Calculated properties

| compound | symmetry | system | theory | softest optical mode frequency at q = 0 (negative if unstable) [cm^-1] |
|---|---|---|---|---|
| In2Ni | #225 | +2% equibiaxial strain in (001), other strain components zero | hybrid DFT (HSE06) | 123.4 |
| Hg2SeTe2Zn | #44 | under an applied pressure of 4.5 GPa | Stillinger-Weber (force field) | 46.08 |